According to HISS, Fe2WCSn (space group P4/mmm) (-1% biaxial strain in the (001) plane) has a net moment of 0.83 μB per atom.

At the r2SCAN meta-GGA level, AlGaBa (space group P-6m2) shows a net moment of 0.02 μB per atom.

At the r2SCAN+U level, Fe3Mg3O8 (space group R-3m) shows a net moment of 0.43 μB per atom.

At the r2SCAN meta-GGA level, ScCu3S3 (space group R-3) shows a net moment of 0.00 μB per atom.